V3Mo5 (P4/mmm), at 4 GPa | r²SCAN | wavenumber of the lowest-lying optical phonon at the Brillouin zone centre (negative if imaginary): 69.47 cm-1
Hf2BiN (P63/mmc) | GGA-PBEsol | wavenumber of the lowest-lying optical phonon at the Brillouin zone centre (negative if imaginary): 56.82 cm-1
SnGe2Si5 (No. 25) | PET-OMat-S (machine-learned potential) | wavenumber of the lowest-lying optical phonon at the Brillouin zone centre (negative if imaginary): 69.91 cm-1
TaNb5S6 (tantalum niobium sulfide) (No. 162), +1% biaxial strain in the (0001) plane | r²SCAN | wavenumber of the lowest-lying optical phonon at the Brillouin zone centre (negative if imaginary): 80.69 cm-1